| Crystal | Space group | Case | Functional | Electron mobility μ_e (full matrix elements) [cm²/(V s)] |
|---|---|---|---|---|
| ZnGa2GeN4 | Pmn21 | carriers: electrons | full matrix elements in PBEsol, on HSE06's bands | 1300 |